DFT results

With DFT-r2SCAN, we obtain for M-YTaO4 in C2/c a magnetic moment per formula unit of 0.00 μB. Calculations on Ag2Be6GaAlO10 in Pm with DFT-r2SCAN yield a magnetic moment per formula unit of 0.00 μB. Calculations on Bi3Li5Pd8 in Pm-3m with r2SCAN+rVV10 yield a magnetic moment per formula unit of 0.00 μB. With DFT-r2SCAN, we obtain for Mn4MoV in C2 a magnetic moment per formula unit of 0.00 μB.